Computed values

| formula | space group | case | method | remark | E_form [eV atom⁻¹] |
|---|---|---|---|---|---|
| AgGaPH | P3m1 | - | PBEsol | - | 0.13 |
| MgRuIn2 | Cmcm | - | r2SCAN+rVV10 | doubtful: it includes the strain energy of another functional's geometry | -0.11 |
| La2TaVO8 | I-4m2 | - | r2SCAN | - | -3.40 |
| Sc6Bi2SbSe3 | C2/m | - | HSE06 | doubtful: it includes the strain energy of another functional's geometry | -1.32 |
| Hf6Sn2C | Fm-3m | - | PBEsol | - | -0.45 |
| BaBi2ZrO6 | R-3 | - | r2SCAN | - | -2.28 |
| Rb4CuSb2Cl12 | C2/m | - | r2SCAN+rVV10 | - | -1.61 |
| Ti4V2C3N3 | P3m1 | - | TM | doubtful: it includes the strain energy of another functional's geometry | -1.25 |
| Mn0.5Fe0.5Si | P2_13 | disordered solid solution | r2SCAN | - | -0.30 |
| K2Bi2O5 | Ima2 | - | r2SCAN+rVV10 | - | -1.40 |
| C5H2BrI2N | P2_1/c | - | rVV10 | - | 0.01 |
| MgY2S3 | P-3m1 | - | MS0 | doubtful: it includes the strain energy of another functional's geometry | -1.91 |